Simulation summary

Zn2Ni3O8 (C2/m) by AMSET without the carriers' screening of phonons (r²SCAN's bands fitted to HSE06's, with spin-orbit coupling) => Fröhlich scattering fraction for holes in the impurity-free crystal at 600 K 93 %, AMSET peak σS² along the most favorable axis divided by σS² along the least favorable axis at equal p-type doping and 600 K 3.1, maximum p-type power factor along the best axis at 600 K from AMSET 12.2 μW/(cm K²), AMSET electrical conductivity at 600 K for a hole concentration of 10¹⁹ cm⁻³ 2 S/cm, μh (p = 10¹⁹ cm⁻³, 600 K, AMSET) 1 cm² V⁻¹ s⁻¹